Computed values

| crystal | space group | method | result |
|---|---|---|---|
| AcAu₃ | P6₃/mmc | r2SCAN meta-GGA | unit cell volume (Z = 2) 194.5 Å³ |
| CuSnSb2 | I-42d | BEEF-vdW | unit cell volume (16 atoms) 502.6 Å³ |